DFT results

| formula | symmetry | system | functional | remark | result |
|---|---|---|---|---|---|
| PtGe₂(101) (Pnnm) on CuScS₂(112̄0) (P3m1) | - | - | r2SCAN+rVV10 with HSE06 band edges | this method failed a lab check: a barrier's change between two metals on one substrate | barrier height ΦBn 1.04 eV; barrier height ΦBp 0.80 eV |
| trigonal Cd4 S1 Se1 Te2 | No. 156 | - | r2SCAN+D3(BJ) | - | formation energy -0.62 eV per atom |
| trigonal C2 N1 Zr6 | No. 162 | - | r²SCAN | - | Vzz(N) -0.02 ×10²¹ V/m² |
| tetragonal Si6 Sr1 | No. 123 | - | HSE | - | DOS within ~0.2 eV of EF 0.405 states/eV per atom |
| Cs2NaSmCl6 | Fm-3m | - | r2SCAN+rVV10 | 4f levels left out | first-order pressure coefficient of the electronic gap -10.3 meV/GPa; calculated band gap volume deformation potential 0.25 eV; calculated direct-gap volume deformation potential aV 0.25 eV; bulk modulus B 24.0 GPa |
| rhombohedral Ca1 Hf3 N4 | No. 166 | - | r²SCAN | - | density 10.72 g/cc; energy relative to competing phases 12 meV/atom; E_coh 6.90 eV per atom; DOS at EF 0.19 per eV per atom |
| cubic Bi1 Mg1 Pt1 | No. 216 | - | r²SCAN | - | interband part of Im ε(ω) at a photon energy of 0.5 eV 22; interband part of Im ε(ω) at a photon energy of 0.75 eV 7.9; interband part of Im ε(ω) at a photon energy of 1 eV 3.5; interband part of Im ε(ω) at a photon energy of 1.25 eV 3.5; interband part of Im ε(ω) at a photon energy of 1.5 eV 8.8; interband part of Im ε(ω) at a photon energy of 2 eV 6.9 |
| VFeSb(100) (F4̄3m)/NiO(100) (Fm3̄m) interface | - | - | r2SCAN+rVV10 | - | shortest film–substrate distance 1.86 Å; interfacial dipole energy -0.15 eV |
| trigonal Li4 Mn1 Te3 | No. 164 | - | r2SCAN+rVV10 | - | atomic volume 24.6 Å³/atom |
| orthorhombic Hg1 I3 Li1 | No. 36 | - | r2SCAN+rVV10 | - | K/μ 2.31; longitudinal sound velocity 2.05 km s⁻¹; speed of sound (transverse waves) 1.07 km s⁻¹; mean acoustic wave velocity 1.20 km s⁻¹; Debye temperature 109 K; lower limit of lattice thermal conductivity 0.22 W/mK |
| In15Sn4Bi | P4/mmm | - | r²SCAN | - | indium 5s density of states at the Fermi energy per eV per indium atom 0.16; indium 5p density of states at the Fermi energy per eV per indium atom 0.26; tin 5s density of states at the Fermi energy per eV per tin atom 0.083; tin 5p density of states at the Fermi energy per eV per tin atom 0.52; bismuth 6s density of states at the Fermi energy per eV per bismuth atom 0.048; bismuth 6p density of states at the Fermi energy per eV per bismuth atom 0.52 |
| Mg1 O1 | - | F(O)–v(Mg) | HSE | - | net magnetic moment of the defect with charge +1 2 μB; net magnetic moment of the defect with charge 0 1 μB; net magnetic moment of the defect with charge -1 0 μB |
| monoclinic As1 In3 S3 | No. 8 | +3% uniaxial strain along [001] | HSE | - | atomic volume 29.0 Å³/atom |
| MnRuCoSn | F-43m | - | MACE-MPA-0 (machine-learned potential) | - | longitudinal acoustic velocity (polycrystalline average) 5.374 km s⁻¹; polycrystalline shear wave velocity 2.756 km s⁻¹; θD from elastic constants 376.8 K |
| tetragonal Fe1 O6 Pd1 Te1 | No. 102 | - | r2SCAN+U | - | E_hull 25 meV/atom; density 6.38 g/cc; formation energy E_f calculated with spin–orbit coupling (SOC) -1.120 eV per atom |
| CuZnPdF6 | C2/c | - | r2SCAN+U | - | formation energy -1.94 eV per atom |
| (100)-oriented monoclinic HgC₄N₂H₄Br₂ surface | No. 12 | 11.9 Å film | HSE | doubtful: this method may have relaxed the cell to another structure than the given one | valence band maximum below the vacuum level 6.88 eV |
| IrIn2 | I4/mcm | (101) surface, 10.7 Å film | HSE | - | calculated electronic band gap 0.00 eV |
| La2ScCu2 | P4/mbm | - | r²SCAN | - | optical reflectivity R at 450 nm 45 %; optical reflectivity R at 550 nm 47 %; optical reflectivity R at 633 nm 61 %; optical reflectivity R at 650 nm 63 % |
| hexagonal Gd5 Pb3 | No. 193 | - | r²SCAN | - | worst-axis ρ0λ 161 ×10⁻¹⁶ Ω m²; spin polarization of the current 65 % |
| rock-salt SrTe | Fm-3m | La on Sr's site, in the growth that favours it most | r2SCAN+rVV10 with HSE06 band edges | further charges may be stable | formation energy (EF = Eg/2) -0.58 eV |
| trigonal As1 K1 O6 Te1 | No. 149 | - | r²SCAN | - | mean net atomic charge of K from Bader analysis 0.90 e; mean net atomic charge of As from Bader analysis 2.84 e; mean net atomic charge of Te from Bader analysis 3.40 e; mean net atomic charge of O from Bader analysis -1.19 e |
| Ti4AlGeN2 | P-6m2 | - | r²SCAN | - | Ti–N nearest-neighbor distance 2.08 Å; Ti–Ge nearest-neighbor distance 2.70 Å; Ti–Al nearest-neighbor distance 2.83 Å |
| monoclinic Co1 Cu2 Se4 | No. 12 | - | r²SCAN | - | worst-axis ρ0λ 27.0 ×10⁻¹⁶ Ω m² |
| tetragonal Co1 Mg3 Sc4 | No. 123 | - | r²SCAN | the magnetic order is undecided | net spin moment 0.12 μB/atom |
| hexagonal Cd2 Mg1 S3 | No. 186 | - | HSE | - | calculated minimum direct band gap 2.688 eV |
| rhombohedral perovskite KNbO₃ | - | Zr(Nb) defect | r2SCAN, against HSE06's band edges | - | donor energy level below the bottom of the conduction band 3.15 eV; EA − EV 0.53 eV; deepest defect level measured from the nearest band edge 0.53 eV |
| Ca2CuRh3O8 | Cm | at 300 K | r²SCAN | - | lattice thermal conductivity 9.8 W/mK; lattice thermal conductivity κ_pure of isotopically pure material 9.8 W/mK; lattice thermal conductivity at a grain size of 100 nm 5.6 W/mK; phononic thermal diffusivity 3.9 mm²/s; CV 2.52 MJ/(m³ K); heat-capacity-weighted anharmonic linewidth (% of frequency) 0.90 |
| LaPt2Zn2 | I4/mmm | - | r²SCAN | - | bulk modulus 116 GPa |
| orthorhombic Fe1 Ge8 Sc4 | No. 25 | - | r²SCAN | - | Fe–Ge nearest-neighbor distance 2.30 Å; shortest Ge–Ge distance 2.53 Å; Sc–Ge nearest-neighbor distance 2.82 Å |
| tetragonal La2 O1 Sc1 Y1 | No. 123 | - | r2SCAN+rVV10 | - | colour parameter L* 81; CIELAB red-green coordinate a* 1; b* value 1; CIE 1976 a,b chroma 2 |
| trigonal Ba1 Mg1 Pt2 Si2 | No. 164 | - | r²SCAN | - | unscreened Drude ħω_p 5.28 eV; lowest unscreened intraband plasma energy over electric-field directions 1.11 eV; lowest plasmon frequency 12.89 eV; plasmonic FOM (−Re ε/Im ε) at 633 nm 0.28; solar absorptance at zero transmittance 42 % |